DFT results

[r2SCAN] Mo2MnFe3 (space group P63/mmc): magnetic moment = 3.43 μB/formula unit
[r2SCAN] Ni5Ir (space group C2/m): magnetic moment = 4.84 μB/formula unit
[LDA] TlCuF3 (space group Pm-3m): magnetic moment = 0.00 μB/formula unit
[r²SCAN+rVV10] La2ZrSe5 (space group Pnma): magnetic moment = 0.00 μB/formula unit
[r2SCAN] Ce2Y (space group P6/mmm): magnetic moment = 2.99 μB/formula unit
[r2SCAN] Y2Cu2In (space group P4/mbm): magnetic moment = 0.00 μB/formula unit
[HSE06] Pb2PtO4 (space group P42/mbc): magnetic moment = 0.00 μB/formula unit
[r²SCAN+U] Sr2Cu5F14 (space group C2/c): magnetic moment = 0.00 μB/formula unit
[r2SCAN] Co7Pd (space group P-6m2): magnetic moment = 13.01 μB/formula unit
[r2SCAN] NaPbMgInSe4 (space group P2/m): magnetic moment = 0.00 μB/formula unit
[r²SCAN+U] NiIrO4 (space group I41md): magnetic moment = 1.03 μB/formula unit
[r²SCAN+U] iron oxyfluoride (space group P41212): magnetic moment = 0.00 μB/formula unit
[r2SCAN] MgInS2 (space group Fd-3m): magnetic moment = 0.00 μB/formula unit
[PBEsol] trirutile nickel tantalate (remark: other calculations of this phase find no net moment): magnetic moment = 2.00 μB/formula unit
[PBE+U] Na2Cr2O3F2 (space group C2/m) (remark: another spin order may be lower): magnetic moment = 6.00 μB/formula unit
[LDA] IrFeCoSi (space group F-43m) (remark: another spin order may be lower): magnetic moment = 4.15 μB/formula unit
[r2SCAN] TiVC2 (space group R-3m): magnetic moment = 0.00 μB/formula unit
[HSE06+D3] Ge2Sb2Te4S (space group P-3m1): magnetic moment = 0.00 μB/formula unit
[r2SCAN] ScCuMn3O8 (space group P63mc) (remark: another spin order may be lower): magnetic moment = 9.00 μB/formula unit
[PBE+U] Eu3Pd20Si6 (space group Fm-3m) (remark: another spin order may be lower): magnetic moment = 21.00 μB/formula unit
[r2SCAN] L12 Fe3Pt (space group Pm-3m): magnetic moment = 9.30 μB/formula unit
[r2SCAN] Ti5W (space group Cmmm): magnetic moment = 4.36 μB/formula unit
[r2SCAN] Bi2Mn3O8F2 (space group C2/m): magnetic moment = 0.00 μB/formula unit
[r2SCAN] Ti2Cu (space group I4/mmm): magnetic moment = 0.00 μB/formula unit